Computed values

Calculations on CrMn2SiS6 [R3] with PBEsol yield a unit cell volume (hexagonal axes) of 449.3 Å³, a number of formula units Z of 3 and a volume per atom of 14.98 Å³.
With Stillinger-Weber (force field), we obtain for Hg6S5Se [Cm] a unit cell volume (24 atoms) of 614.3 Å³ and a volume per atom of 25.59 Å³.
With r2SCAN, we obtain for NiBaSi [P4/nmm] a unit cell volume (6 atoms) of 162.8 Å³.
Calculations on LaAgMgSe3 [Amm2] with r2SCAN+rVV10 yield a unit cell volume of 3541 Å³, a number of formula units Z of 24 and a volume per atom of 24.59 Å³.